First-principles data

Ca-Sc-Pb compound CaScPb<sub>6</sub> (space group P4/mmm, No. 123) by PBEsol => unit cell volume (8 atoms) 220.9 Å³, volume per atom 27.62 Å³
LiSrAlSb<sub>2</sub> (lithium strontium aluminum antimonide) (space group P2/m, No. 10) by PBE => cell volume V (Z = 2) 283.3 Å³
Pd-Cu-Zn compound Pd<sub>2</sub>CuZn<sub>3</sub> (space group P-3m1, No. 164) by r2SCAN => unit-cell volume (Z = 2) 162.2 Å³
NaAlO<sub>2</sub> (sodium aluminum oxide) (space group I-42d, No. 122) by vdW-DF => unit-cell volume 205.9 Å³, number of formula units Z 4
La-Au-Zn compound LaAu<sub>3</sub>Zn<sub>5</sub> (space group Cmcm, No. 63) by r2SCAN => unit cell volume 682.6 Å³, number of formula units Z 4
Ga2TeSe2 (space group Cc) by r2SCAN+rVV10 => volume of the conventional unit cell 529.6 Å³, number of atoms in the cell 20
TaIrNi2 (space group P4/mmm) by r2SCAN+rVV10 => volume of the conventional unit cell (4 atoms) 51.77 Å³, volume per atom 12.94 Å³
In2Ga3Sc3N8 (space group Pm) by PBEsol => volume of the conventional unit cell (16 atoms) 213.9 Å³
In<sub>2</sub>O<sub>3</sub> (indium oxide) (space group P-3m1, No. 164) by MACE-MPA-0 (machine-learned potential) => volume of the conventional unit cell 64.96 Å³, number of atoms in the cell 5
MgSe (magnesium selenide) (space group P6<sub>3</sub>mc, No. 186) by LDA => cell volume 311.8 Å³, number of atoms in the cell 12
barite-type TlO<sub>4</sub>Cl by r2SCAN => unit cell volume 400.4 Å³, number of atoms in the cell 24
W2Nb2S4TeSe3 (space group Pm) by rVV10 => cell volume 256.0 Å³, number of formula units Z 1
Cd-Zn-Ga compound CdZn<sub>2</sub>Ga (space group P4/mmm, No. 123) by vdW-DF3-opt1 => cell volume V 69.75 Å³, number of formula units Z 1, volume per atom 17.44 Å³
SrYAgSe<sub>3</sub> (strontium yttrium silver selenide) (space group Cmcm, No. 63) by PET-MAD-S 1.6+D3(BJ) (machine-learned potential) => unit cell volume (Z = 4) 605.9 Å³
AgSbF6 (space group P-31c) by r2SCAN => conventional cell volume 254.7 Å³, number of formula units Z 2
Ag2Be6S7 (space group I-4m2) by PBE => cell volume (Z = 2) 454.8 Å³